Simulation summary

Q: What does HSE06 give for Cu3Au-type VIr3?
A: The cell volume V (4 atoms) is 54.47 Å³.

Q: What does optB88-vdW give for Sn3HfSSe7 [Cm]?
A: The volume of the conventional unit cell is 643.5 Å³, the number of formula units Z is 2 and the volume per atom is 26.81 Å³.

Q: What does r2SCAN give for Na2BeF4 [P-3m1]?
A: The cell volume V is 163.2 Å³ and the number of formula units Z is 2.

Task: estimate the r2SCAN result for NbNi2B2 [I4/mmm].
Answer: unit cell volume 96.50 Å³ and number of formula units Z 2